K2SrSn4 (space group Cmcm) / r²SCAN / total magnetic moment: 0.00 μB/formula unit
aluminum antimonide / GGA-PBE / magnetic moment: 0.00 μB per formula unit
Ga2NbO5 (space group Cc) / HSE06 / net magnetic moment: 0.00 μB/formula unit
CrZr4NbN6 (space group P-3m1) / LDA (remark: another spin order may be lower) / total magnetic moment per formula unit: 1.85 μB
LiScGe (space group P63mc) / r²SCAN / magnetic moment: 0.00 μB/formula unit
Y4ZnGa3 (space group Imm2) / r²SCAN / net magnetic moment: 0.97 μB/formula unit
Fe3Co2Pt (space group P-3m1) / r²SCAN (remark: another spin order may be lower) / total magnetic moment: 13.55 μB per formula unit
Ba2AgF6 (space group I4/mmm) / r²SCAN+rVV10 (remark: the magnetic order is undecided) / total magnetic moment: 1.00 μB/formula unit